Within r²SCAN with HSE06 band edges, interstitial O in BaMgO2 (space group Cmcm) (in the growth that favours it most) (remark: further charges may be stable) is found to have a formation energy with Fermi level in mid gap of 1.40 eV.

Hf vacancy in tetragonal SrHfO3 (space group I4/mcm) (in the growth that favours it most) was studied in r²SCAN with HSE06 band edges (remark: The perfect crystal gains by a distortion that a defect or a carrier set off in another calculation, so it is probably unstable at 0 K, and these numbers are for the undistorted form), where its formation energy with Fermi level in mid gap equals 1.64 eV.

Within r²SCAN with HSE06 band edges, interstitial Tl in rhombohedral TlCd(NO2)3 (space group R3, rhombohedral) (in equilibrium with the host's decomposition products) is found to have a formation energy with Fermi level in mid gap of 2.86 eV.

Interstitial H in ZnSc2O4 (space group Fd-3m) (in the growth that favours it most) was studied in r²SCAN with HSE06 band edges, where its formation energy with Fermi level in mid gap equals 0.81 eV.

Cd on the Zn site in orthorhombic CdZnS2 (cadmium zinc sulfide) (space group Pmc21, orthorhombic) (growth conditions most conducive to defect formation) was studied in r²SCAN with HSE06 band edges, where its formation energy with Fermi level in mid gap equals 0.06 eV.

An Al dopant on a Si site in 27R-SiC (space group R3m, rhombohedral) (Wyckoff 3a (0, 0, 0.44), at the chemical potential limit that most favors the defect) was studied in r²SCAN with HSE06 band edges (remark: further charges may be stable), where its formation energy with Fermi level in mid gap equals 0.70 eV.

A Sr vacancy in orthorhombic SrCuScSe2S (space group Cmcm, orthorhombic) (growth conditions most conducive to defect formation) was studied in r²SCAN with HSE06 band edges (remark: further charges may be stable), where its formation energy with Fermi level in mid gap equals -0.08 eV.

Within r²SCAN with HSE06 band edges, interstitial O in BaAu2O4 (space group I41/a) (in equilibrium with the phases into which the crystal would decompose) (remark: further charges may be stable) is found to have a formation energy with Fermi level in mid gap of 2.33 eV.

Within r²SCAN with HSE06 band edges, Zr on the Si site in scheelite-type ZrSiO4 (growth conditions most conducive to defect formation) is found to have a formation energy with Fermi level in mid gap of 0.95 eV.

Sn on In's site in cubic ZnIn2S4 (space group Fd-3m) (in the growth that favours it most) was studied in r²SCAN with HSE06 band edges (remark: further charges may be stable), where its formation energy with Fermi level in mid gap equals -0.17 eV.

Within r²SCAN with HSE06 band edges, a N dopant on an O site in monoclinic CuGaOS (space group P21/c, monoclinic) (growth conditions most conducive to defect formation) is found to have a formation energy with Fermi level in mid gap of 1.72 eV.

Cu on the Sb site in enargite-type Cu3SbS4 (growth conditions most conducive to defect formation) was studied in r²SCAN with HSE06 band edges (remark: Its formation energy is below zero at every Fermi level, so either the crystal takes up this defect in bulk, or a competing phase that would limit it isn't listed), where its formation energy with Fermi level in mid gap equals -0.11 eV.